Calculated properties

- NiGeWO6 (P2/c, No. 13): r2SCAN+U magnetic moment per formula unit 0.00 μB
- ScCu3Al2 (P63/mmc): r²SCAN magnetic moment 0.00 μB per formula unit
- NaSbF6 (R-3, No. 148): HSE M_tot 0.00 μB per formula unit
- FeCo2Ga (Fm-3m): HISS magnetic moment 6.50 μB/formula unit
- KSr9Ti6V4N20 (P1, No. 1): r²SCAN net magnetic moment 1.00 μB per formula unit
- LaY2O4 (R-3m, No. 166): r²SCAN (remark: the magnetic order is undecided) net magnetic moment 0.45 μB/formula unit
- MoFe4 (I4/mmm, No. 139): WC total spin moment 8.81 μB/formula unit
- BaNi2 (P6/mmm, No. 191): r²SCAN net magnetisation per formula unit 0.00 Bohr magnetons